DFT results

[DFT (r2SCAN)] W2Ru5Ni (Amm2, no. 38): unit-cell volume = 218.8 Å³, number of formula units Z = 2